Simulation summary

Calculations on Sc2InO in Cmcm with r2SCAN yield a B_0 of 99 GPa.
Calculations on Ag2Ca in Cmcm with r2SCAN yield a plasma energy ħω_p of 5.29 eV, a root-mean-square Fermi velocity of 7.57 ×10⁵ m/s, a product of resistivity and mean free path of 14.4 ×10⁻¹⁶ Ω m², a smallest principal plasma frequency of 4.64 eV, a ħω_p (max) of 5.91 eV and a product of resistivity and electron mean free path along the most favourable axis of 12.3 ×10⁻¹⁶ Ω m².
Calculations on SrMg2Bi2 in I4/mmm (+2% biaxial strain in the (001) plane) with PBEsol yield a frequency of the lowest Γ-point optical mode (negative values denote imaginary frequencies) of 49.06 cm-1.
With r2SCAN, we obtain for Hf2ON2 in C2/c an n-type DOS effective mass of 3.4 m_0, an effective DOS N_c (T = 300 K) of 1.6e+20 cm^-3, an E_CB2 − E_CB1 of 0.02 eV, an effective hole mass of 1.9 m_0, a valence band DOS mass of 2.8 m_0 and a hole effective density of states (Nv) at 300 K of 1.2e+20 cm^-3.
With r2SCAN, we obtain for Ni3Cu in Pm-3m (at 600 K) a cutoff frequency for 50% of the phonon heat transport of 159 cm-1 and a cutoff frequency for 90% of the phonon heat transport of 221 cm-1.
With r2SCAN, we obtain for Zn4AgAu2 (10-11) in R-3m (slab thickness = 7.4 Å) an electron work function of 4.3 eV.
With r2SCAN+rVV10, we obtain for AgMg(110) deposited on HfO2(111) (baddeleyite type) (remark: this method failed a lab check: a work of adhesion's change between two substrates) a work of separation W_sep of 0.960 J m-2, an effective work of adhesion min(W_sep, 2γ_metal) of 0.965 J m-2 and a wetting angle θ of 96.6 °.
Calculations on SnZnAg2TeS3 in Cm with HSE06 yield a calculated smallest direct band-gap energy E_g,dir of 0.93 eV and a density ρ of 5.13 g/cm³.
With r2SCAN+rVV10, we obtain for Bi6SnLa2 in C2/m a stiffness matrix element C44 of 39.8 GPa, a stiffness matrix element C55 of 20.0 GPa, a stiffness matrix element C66 of 19.2 GPa, a stiffness matrix element C15 of 5.1 GPa, a stiffness matrix element C25 of -4.6 GPa and a stiffness matrix element C35 of 7.5 GPa.
With r2SCAN+rVV10, we obtain for PuY2K3S6 in C2/m an on-site magnetic moment m_Pu of 4.72 μB.
With r2SCAN, we obtain for Ni3Ge in I4/mmm an orbital-resolved DOS at E_F for Ni 3d (eV⁻¹ per Ni atom) of 0.58, an orbital-resolved DOS at E_F for Ge 4s (eV⁻¹ per Ge atom) of 0.036 and an orbital-resolved DOS at E_F for Ge 4p (eV⁻¹ per Ge atom) of 0.22.
Calculations on Co2SbAsSe2 in P21 (on the lattice of Co2SbAsS2) with HSE06 yield a ⟨d_NN⟩ of 2.335 Å and an average of the 4 shortest interatomic distances from the Se site of 2.368 Å.